{"compound": "film of P4̄m2 AlGaAs₂(100) [zincblende (110)] on I4₁/amd CaCrO₄(101)", "method": "r2SCAN+rVV10", "interfacial work of separation [J m⁻²]": 0.96, "shortest interfacial contact distance [Å]": 1.80, "interface dipole [eV]": -1.05}
{"compound": "film of P6₃/mmc MoSe₂(0001) on Pm3̄m CsPbCl₃(100)", "method": "r2SCAN+rVV10", "interfacial work of separation [J m⁻²]": 0.288, "shortest interfacial contact distance [Å]": 3.46, "interface dipole [eV]": -0.0778}
{"compound": "Pm-3n V3Sn(100) on Fddd TiSi2(111)", "method": "r2SCAN+rVV10", "interfacial work of separation [J m⁻²]": 3.59, "shortest interfacial contact distance [Å]": 2.34, "contact potential difference [eV]": -0.95}
{"compound": "film of P6₃/mmc Nb₂GaC(0001) on R3̄m Bi₂Te₂Se(0001)", "method": "r2SCAN+rVV10", "remark": "this method failed a lab check: work of separation", "interfacial work of separation [J m⁻²]": 2.24}
{"compound": "film of P6₃/mmc Hf(0001) on R3̄m Bi₂Te₃(0001)", "method": "r2SCAN+rVV10", "remark": "this method failed a lab check: work of separation", "interfacial work of separation [J m⁻²]": 2.15}
{"compound": "film of R3̄m Pt₂Te₃(0001) on I4/mmm Sr₄P₂O(001)", "method": "r2SCAN+rVV10", "remark": "this method failed a lab check: work of separation", "interfacial work of separation [J m⁻²]": 0.59}
{"compound": "film of Fm3̄m Ni(110) on R32 Ni₃Se₂(011̄2)", "method": "r2SCAN+rVV10", "interfacial work of separation [J m⁻²]": 3.00, "shortest interfacial contact distance [Å]": 2.35, "contact potential difference [eV]": -0.59}
{"compound": "P4/mmm Sr2Nb5O9(001) on Fm-3m Xe(100)", "method": "r2SCAN+rVV10", "remark": "this method failed a lab check: work of separation", "interfacial work of separation [J m⁻²]": 0.32}